- GaLa$_{2}$Si [#11]: r2SCAN total spin moment 0.00 μB/formula unit
- Ga$_{2}$Ge$_{2}$O$_{12}$C$_{2}$ [#15]: r2SCAN+rVV10 M$_{tot}$ 0.00 μB per formula unit
- M-type TaGdO$_{4}$ [#15]: HSEsol (remark: other calculations of this phase find no net moment) total spin moment 7.00 μB/formula unit
- Cu$_{2}$OsZr$_{2}$Mg [#164]: r2SCAN M$_{tot}$ 0.00 μB per formula unit